Simulation summary

- La5Cu2Sn (I4/mcm): r2SCAN mean Bader basin volume (La) 28.2 Å³, mean Bader basin volume (Cu) 26.9 Å³, mean Bader basin volume (Sn) 41.9 Å³
- La2O5Pd2 (P4_2/m), holes: r2SCAN + spin-orbit coupling (remark: The undoped crystal's own electrons and holes change the coefficient by 10 μV/K or more up to 10¹⁸ per cm³ at 900 K, and the second set's often at heavier doping and lower temperature too. Those values hang on the gap, and on giving electrons and holes the same relaxation time. r2SCAN usually makes a gap too narrow. HSE06 gives these bands a gap of 2.84 eV; The holes are so heavy that they may hop rather than move in bands, which the calculation assumes) highest power factor over relaxation time (300 K) 6.8 ×10¹⁰ W/(m K² s), highest power factor over relaxation time (600 K) 8.3 ×10¹⁰ W/(m K² s), highest power factor over relaxation time (900 K) 9.5 ×10¹⁰ W/(m K² s)